Sr3In2F12 (P4/mbm)
functional: DFT (r2SCAN)
volume of the unit cell (Z = 2): 453.6 Å³

K4Pd2TeSe3 (Cm)
functional: DFT (r2SCAN)
volume of the unit cell: 571.2 Å³
number of formula units Z: 2
volume per atom: 28.56 Å³

layered LiRhO2
functional: DFT (PBEsol)
volume of the unit cell (hexagonal axes): 111.8 Å³
number of atoms in the cell: 12

tetragonal Ba3PdO4 (I4/mmm, No. 139)
functional: r²SCAN+rVV10
volume of the unit cell: 285.3 Å³
number of atoms in the cell: 16